formula, symmetry, method, result
chalcopyrite CuAlS2, I-42d, PET-MAD-S 1.6 (machine-learned potential), volume of the conventional unit cell 293.8 Å³; number of atoms in the cell 16
wurtzite InN, -, r2SCAN, volume of the conventional unit cell 62.58 Å³; number of formula units Z 2; volume per atom 15.65 Å³
K₂CeCu₂S₄, "C2/m, no. 12", HSE06, volume of the conventional unit cell (Z = 2) 407.2 Å³; volume per atom 22.62 Å³
MoWS₆, "C2/m, no. 12", r2SCAN, volume of the conventional unit cell (16 atoms) 308.6 Å³; volume per atom 19.29 Å³
SnSi7C8, P3m1, PBE, volume of the conventional unit cell 178.8 Å³; number of formula units Z 1
In7As6Sb, I-4m2, PBEsol, volume of the conventional unit cell (Z = 2) 815.6 Å³
Sr2Ti2Sb2OF2, I4/mmm, PBEsol, volume of the conventional unit cell 344.1 Å³; number of atoms in the cell 18
HgGa₂O₂Se₂, "P1, no. 1", SevenNet-l3i5 (machine-learned potential), volume of the conventional unit cell (Z = 1) 147.4 Å³
MgCd₃STe₃, "Amm2, no. 38", PBEsol, volume of the conventional unit cell 501.5 Å³; number of formula units Z 2; volume per atom 31.34 Å³
thortveitite-type Cd₂V₂O₇, -, r2SCAN, volume of the conventional unit cell (22 atoms) 309.3 Å³; volume per atom 14.06 Å³
NaI·2H₂O, "P1̄, no. 2", r2SCAN+rVV10, volume of the conventional unit cell (16 atoms) 236.6 Å³
YCoNi2Ga4, R-3m, r2SCAN, volume of the conventional unit cell (hexagonal axes) 361.2 Å³; number of formula units Z 3
Ti₃Nb₃HgIn, "R3, no. 146", PBEsol, "volume of the conventional unit cell (hexagonal axes, 24 atoms) 421.9 Å³"
RbCaFe4P4, P4/mmm, r2SCAN, volume of the conventional unit cell (10 atoms) 177.1 Å³
SrIrAl4Si2, P4/mmm, PBEsol, volume of the conventional unit cell (8 atoms) 146.1 Å³
WRu3, Pm-3m, PBEsol, volume of the conventional unit cell 55.62 Å³; number of atoms in the cell 4
ScPd2Zn2, P-3m1, LDA, volume of the conventional unit cell 82.32 Å³; number of atoms in the cell 5; volume per atom 16.46 Å³
Al₄Sb₃As, "P4̄3m, no. 215", r2SCAN, volume of the conventional unit cell 222.1 Å³; number of formula units Z 1
Pb3BaHF7, Amm2, PBEsol, volume of the conventional unit cell (24 atoms) 421.3 Å³
Ba₂GeO₄, "I4/mmm, no. 139", rigid-ion Morse (force field), volume of the conventional unit cell (Z = 2) 204.9 Å³
MoRhNi₂, "P4/mmm, no. 123", HSE06, volume of the conventional unit cell 49.55 Å³; number of formula units Z 1
CdZn₂Te₃, "P3m1, no. 156", r2SCAN+D3(BJ), volume of the conventional unit cell (6 atoms) 179.3 Å³
double perovskite Ca₃WO₆, -, r2SCAN, volume of the conventional unit cell (20 atoms) 259.2 Å³
Y₄Pt₃Pd, "P4/mmm, no. 123", r2SCAN, volume of the conventional unit cell (8 atoms) 169.5 Å³
Cu₃Ir₃S₈, "R3̄m, no. 166", r2SCAN, "volume of the conventional unit cell (hexagonal axes, 42 atoms) 712.7 Å³; volume per atom 16.97 Å³"
TiV₂C₂, "R3̄m, no. 166", r2SCAN, "volume of the conventional unit cell (hexagonal axes, 15 atoms) 158.6 Å³"
GdPd₂Pb, "Fm3̄m, no. 225", PBE, volume of the conventional unit cell (16 atoms) 334.9 Å³
Sr₈Mn₈O₂₁, "Pmm2, no. 25", r2SCAN+U, volume of the conventional unit cell 482.9 Å³; number of atoms in the cell 37
CO₂-III, "Cmce, no. 64", HSE06+D3, volume of the conventional unit cell (Z = 4) 182.2 Å³; volume per atom 15.18 Å³
Ta₄Nb₂Mo₅W, "I4/mmm, no. 139", PBEsol, volume of the conventional unit cell 392.1 Å³; number of formula units Z 2
MoW2AlN4, P3m1, PBEsol, volume of the conventional unit cell 90.33 Å³; number of atoms in the cell 8
ZnHg₃Te₄, "Amm2, no. 38", PBEsol, volume of the conventional unit cell (16 atoms) 554.4 Å³